compound; symmetry; case; theory; remark; result
shandite Co3InSnS2; -; V(Co) defect, in the growth that favours it most; r²SCAN with HSE06 band edges; further charges may be stable; "formation energy at the VBM for charge state +1 1.83 eV; formation energy at the VBM for charge state 0 1.07 eV; formation energy at the VBM for charge state -1 1.47 eV; formation energy at the VBM for charge state -2 2.00 eV; formation energy at the VBM for charge state -3 2.98 eV"
NaNpMo2O8; No. 82; -; r²SCAN+U; -; "energy separation between the spin-up and spin-down valence band maxima 2.71 eV; spin splitting between the conduction band edges 0.24 eV"
CeNpS3; No. 62; -; r²SCAN; -; average electron effective mass 0.86 m₀
C14H18Cu2N2O14; No. 2; -; r²SCAN+rVV10; -; "nitrogen electric field gradient (Vzz) -6.70 ×10²¹ V/m²; asymmetry parameter η of the N EFG tensor 0.41; abs(CQ) for N 3.31 MHz; highest-frequency N NQR line 2.82 MHz; copper electric field gradient (Vzz) -16.9 ×10²¹ V/m²; asymmetry parameter η of the Cu EFG tensor 0.94"
Y3RuIn3Sn2; No. 189; -; r²SCAN; metallic, and in good metals electrons carry most of the heat; "B/G ratio 1.66; speed of longitudinal sound waves 4.34 km s⁻¹; transverse sound velocity 2.51 km s⁻¹; average speed of sound 2.78 km s⁻¹; Debye temp. 286 K; minimal lattice thermal conductivity (k_min) 0.62 W/(m K)"
I4/mmm La2BiO2(101) on C2/c CaAl4O7(110); -; -; r²SCAN+rVV10; this method failed a lab check: work of separation; W_sep 1.43 J/m²
ScTi3N4; No. 65; -; r²SCAN; -; magnetic moment 0.00 Bohr magnetons per atom
GaAs/GaAs0.6875P0.3125 on GaAs(110); -; -; HSE06 with spin–orbit coupling; -; "conduction band lineup (GaAs0.6875P0.3125 measured from GaAs) 0.099 eV; valence band lineup (GaAs measured from GaAs0.6875P0.3125) 0.101 eV; calculated band gap of GaAs 1.304 eV; calculated band gap of GaAs0.6875P0.3125 1.505 eV"
CsSrAs; No. 129; -; PBEsol; -; "C13 13.23 GPa; C33 33.07 GPa; C44 4.26 GPa; Hill-averaged Poisson ratio 0.307; polycrystalline longitudinal sound velocity 2.698 km s⁻¹; transverse acoustic velocity vT in polycrystalline form 1.424 km s⁻¹"
TiO2 glass; -; Mn(Ti) defect, mean over sites; HSE06; "this method failed its lab check; a learned potential made the glass"; "trap level Et − Ev (0/−) 2.01 eV; trap depth Ec − Et (0/−) 2.24 eV; trap level Et − Ev (−/2−) 2.97 eV; trap depth Ec − Et (−/2−) 1.27 eV"
K2RhTe3O12; R-3m; -; r²SCAN; -; ⟨μ_spin(Rh)⟩ including induced moments 0.96 μB
SrMnN2; P21/c; -; r²SCAN; -; formation energy -0.81 eV/atom